First-principles data

According to r2SCAN meta-GGA, Zr2Ni6Cu (C2/m) has a Vzz at the Zr nucleus of 4.30 ×10²¹ V/m², an EFG asymmetry parameter η at the Zr site of 0.12, a Zr quadrupolar coupling magnitude of 18.3 MHz, a frequency of the uppermost Zr NQR line of 5.47 MHz, a Vzz at the Cu nucleus of -4.23 ×10²¹ V/m² and an EFG asymmetry parameter η at the Cu site of 0.96.
According to r2SCAN meta-GGA, Sr2SiS8O28 (P21/c, No. 14) has a Vzz at the Sr nucleus of 3.68 ×10²¹ V/m², an EFG asymmetry parameter η at the Sr site of 0.75, a Sr quadrupolar coupling magnitude of 27.1 MHz, a frequency of the uppermost Sr NQR line of 4.31 MHz, a Vzz at the Si nucleus of 1.11 ×10²¹ V/m² and an EFG asymmetry parameter η at the Si site of 0.50.
At the r2SCAN meta-GGA level, Y3Zn2Al (P4/mmm, No. 123) shows a Vzz at the Zn nucleus of 0.59 ×10²¹ V/m², an EFG asymmetry parameter η at the Zn site of 0.00, a Zn quadrupolar coupling magnitude of 1.73 MHz, a frequency of the uppermost Zn NQR line of 0.518 MHz, a Vzz at the Al nucleus of -1.03 ×10²¹ V/m² and an EFG asymmetry parameter η at the Al site of 0.00.
At the r2SCAN meta-GGA level, Rb3Am(PO4)2 (P-3m1, No. 164) shows a Vzz at the P nucleus of -2.82 ×10²¹ V/m² and an EFG asymmetry parameter η at the P site of 0.00.
According to r2SCAN meta-GGA, Hf4GeC3 (P63/mmc, No. 194) has a Vzz at the Ge nucleus of -19.6 ×10²¹ V/m², an EFG asymmetry parameter η at the Ge site of 0.00, a Ge quadrupolar coupling magnitude of 92.7 MHz and a frequency of the uppermost Ge NQR line of 15.4 MHz.
According to r2SCAN meta-GGA, YCu3S3 (P-31m, No. 162) has a Vzz at the S nucleus of 0.81 ×10²¹ V/m², an EFG asymmetry parameter η at the S site of 0.10, a S quadrupolar coupling magnitude of 1.35 MHz and a frequency of the uppermost S NQR line of 0.678 MHz.
At the r2SCAN meta-GGA level, Cr3Ni2Rh3 (Immm, No. 71) shows a Vzz at the Ni nucleus of -0.47 ×10²¹ V/m², an EFG asymmetry parameter η at the Ni site of 0.56, a Ni quadrupolar coupling magnitude of 1.84 MHz and a frequency of the uppermost Ni NQR line of 0.966 MHz.
At the r2SCAN+rVV10 level, Cs2AgAsSe4 (P-1, No. 2) shows a Vzz at the Ag nucleus of 7.34 ×10²¹ V/m², an EFG asymmetry parameter η at the Ag site of 0.63, a Vzz at the As nucleus of -1.60 ×10²¹ V/m², an EFG asymmetry parameter η at the As site of 0.88, an As quadrupolar coupling magnitude of 12.0 MHz and a frequency of the uppermost As NQR line of 6.73 MHz.
At the r2SCAN meta-GGA level, K2Zr(IO3)6 (R-3) shows a Vzz at the K nucleus of 1.43 ×10²¹ V/m², an EFG asymmetry parameter η at the K site of 0.00, a K quadrupolar coupling magnitude of 2.09 MHz, a frequency of the uppermost K NQR line of 1.05 MHz, a Vzz at the Zr nucleus of -0.92 ×10²¹ V/m² and an EFG asymmetry parameter η at the Zr site of 0.00.
According to r2SCAN+rVV10, C35H27N3O2 (C2, No. 5) has a Vzz at the O nucleus of 16.2 ×10²¹ V/m², an EFG asymmetry parameter η at the O site of 0.75, an O quadrupolar coupling magnitude of 10.0 MHz and a frequency of the uppermost O NQR line of 2.76 MHz.
At the r2SCAN meta-GGA level, BaSrMg2Ge2 (P4mm, No. 99) shows a Vzz at the Ba nucleus of 3.34 ×10²¹ V/m², an EFG asymmetry parameter η at the Ba site of 0.00, a Ba quadrupolar coupling magnitude of 19.1 MHz, a frequency of the uppermost Ba NQR line of 9.54 MHz, a Vzz at the Sr nucleus of 3.80 ×10²¹ V/m² and an EFG asymmetry parameter η at the Sr site of 0.00.
At the r2SCAN meta-GGA level, Pd4PtBi2 (C2/m) shows a Vzz at the Bi nucleus of -19.7 ×10²¹ V/m², an EFG asymmetry parameter η at the Bi site of 0.01, a Bi quadrupolar coupling magnitude of 201 MHz and a frequency of the uppermost Bi NQR line of 33.5 MHz.
According to r2SCAN+rVV10, La6SbTe3S2 (C2/m, No. 12) has a Vzz at the Sb nucleus of 0.86 ×10²¹ V/m², an EFG asymmetry parameter η at the Sb site of 0.64, a Sb quadrupolar coupling magnitude of 11.3 MHz, a frequency of the uppermost Sb NQR line of 3.18 MHz, a Vzz at the S nucleus of 0.32 ×10²¹ V/m² and an EFG asymmetry parameter η at the S site of 0.48.
According to r2SCAN+U, AgBiCuO4 (Imma) has a Vzz at the Ag nucleus of 5.13 ×10²¹ V/m², an EFG asymmetry parameter η at the Ag site of 0.11, a Vzz at the Bi nucleus of -20.6 ×10²¹ V/m², an EFG asymmetry parameter η at the Bi site of 0.93, a Bi quadrupolar coupling magnitude of 210 MHz and a frequency of the uppermost Bi NQR line of 32.4 MHz.
According to r2SCAN meta-GGA, Y2PdAu (P21/m, No. 11) has a Vzz at the Pd nucleus of -6.41 ×10²¹ V/m², an EFG asymmetry parameter η at the Pd site of 0.30, a Pd quadrupolar coupling magnitude of 102 MHz and a frequency of the uppermost Pd NQR line of 30.2 MHz.
According to r2SCAN+rVV10, Cs4AgAuSb2 (C2/m, No. 12) has a Vzz at the Sb nucleus of -13.1 ×10²¹ V/m², an EFG asymmetry parameter η at the Sb site of 0.61, a Sb quadrupolar coupling magnitude of 172 MHz and a frequency of the uppermost Sb NQR line of 48.5 MHz.
According to r2SCAN+rVV10, C28H34N4O2 (P-1) has a Vzz at the O nucleus of -14.9 ×10²¹ V/m², an EFG asymmetry parameter η at the O site of 0.36, an O quadrupolar coupling magnitude of 9.21 MHz and a frequency of the uppermost O NQR line of 2.70 MHz.
At the r2SCAN meta-GGA level, Ca2Pt3AuSn4 (P-4m2, No. 115) shows a Vzz at the Ca nucleus of 0.59 ×10²¹ V/m², an EFG asymmetry parameter η at the Ca site of 0.60, a Ca quadrupolar coupling magnitude of 0.584 MHz and a frequency of the uppermost Ca NQR line of 0.121 MHz.
At the r2SCAN meta-GGA level, La2CrO2Se2 (P-1) shows a Vzz at the La nucleus of 13.0 ×10²¹ V/m², an EFG asymmetry parameter η at the La site of 0.82, a La quadrupolar coupling magnitude of 64.7 MHz, a frequency of the uppermost La NQR line of 12.9 MHz, a Vzz at the Cr nucleus of 2.15 ×10²¹ V/m² and an EFG asymmetry parameter η at the Cr site of 0.28.
At the r2SCAN meta-GGA level, ScMn6Ge6 (P6/mmm) shows a Vzz at the Sc nucleus of -0.85 ×10²¹ V/m², an EFG asymmetry parameter η at the Sc site of 0.00, a Sc quadrupolar coupling magnitude of 4.51 MHz, a frequency of the uppermost Sc NQR line of 0.967 MHz, a Vzz at the Mn nucleus of -4.86 ×10²¹ V/m² and an EFG asymmetry parameter η at the Mn site of 0.66.
At the r2SCAN meta-GGA level, Zr6Zn5In (Immm, No. 71) shows a Vzz at the In nucleus of 1.83 ×10²¹ V/m², an EFG asymmetry parameter η at the In site of 0.77, an In quadrupolar coupling magnitude of 34.2 MHz and a frequency of the uppermost In NQR line of 5.41 MHz.
According to r2SCAN meta-GGA, LiIr3 (Imm2, No. 44) has a Vzz at the Li nucleus of 0.12 ×10²¹ V/m², an EFG asymmetry parameter η at the Li site of 0.05, a Li quadrupolar coupling magnitude of 0.113 MHz and a frequency of the uppermost Li NQR line of 0.056 MHz.
At the r2SCAN meta-GGA level, BaCa2Mg2Ga2 (R-3m, No. 166) shows a Vzz at the Ba nucleus of -3.52 ×10²¹ V/m², an EFG asymmetry parameter η at the Ba site of 0.00, a Ba quadrupolar coupling magnitude of 20.1 MHz, a frequency of the uppermost Ba NQR line of 10.1 MHz, a Vzz at the Ca nucleus of 0.22 ×10²¹ V/m² and an EFG asymmetry parameter η at the Ca site of 0.00.
According to r2SCAN+U, NaCrVF6 (P-31c) has a Vzz at the F nucleus of -6.93 ×10²¹ V/m² and an EFG asymmetry parameter η at the F site of 0.97.